Calculated properties

FeCr2SeS3 (Imm2) | DFT-r2SCAN | spontaneous magnetization: 0.18 T